Computed values

r2SCAN, harmonic, at constant volume predicts that Zn2Al2S5 (space group C2) has a harmonic vibrational heat capacity at 298 K calculated with r2SCAN of 193.5 J/(mol K). r2SCAN, harmonic, at constant volume gives cubic YOF (space group F-43m) a harmonic vibrational heat capacity at 298 K calculated with r2SCAN of 61.5 J/(mol K). r2SCAN, harmonic, at constant volume predicts that PbTa2O6 (space group Pnma) (element: Pb) has a harmonic vibrational heat capacity at 298 K calculated with r2SCAN of 175.5 J/(mol K). r2SCAN+rVV10, harmonic, at constant volume predicts that BiSb3Se6 (space group P2_1/m) has a harmonic vibrational heat capacity at 298 K calculated with r2SCAN of 243 J/(mol K). r2SCAN, harmonic, at constant volume predicts that CoCu3Al4 (space group P4/mmm) has a harmonic vibrational heat capacity at 298 K calculated with r2SCAN of 179.2 J/(mol K). r2SCAN, harmonic, at constant volume predicts that TaCoSi (space group Pnma) has a harmonic vibrational heat capacity at 298 K calculated with r2SCAN of 64.5 J/(mol K). r2SCAN, harmonic, at constant volume gives ScNb3O9 (space group C2/c) a harmonic vibrational heat capacity at 298 K calculated with r2SCAN of 243 J/(mol K). r2SCAN+rVV10, harmonic, at constant volume predicts that LiY3Te4 (space group I4/mmm) has a harmonic vibrational heat capacity at 298 K calculated with r2SCAN of 193.6 J/(mol K). r2SCAN, harmonic, at constant volume predicts that NaTaO3 (space group R3c) has a harmonic vibrational heat capacity at 298 K calculated with r2SCAN of 99.0 J/(mol K). r2SCAN, harmonic, at constant volume gives spinel ZnAl2Se4 a harmonic vibrational heat capacity at 298 K calculated with r2SCAN of 161.7 J/(mol K). r2SCAN, harmonic, at constant volume gives YGa2 (space group P6/mmm) (element: Ga) a harmonic vibrational heat capacity at 298 K calculated with r2SCAN of 71.1 J/(mol K). r2SCAN, harmonic, at constant volume gives Co3P (space group P4/nmm) a harmonic vibrational heat capacity at 298 K calculated with r2SCAN of 86.0 J/(mol K).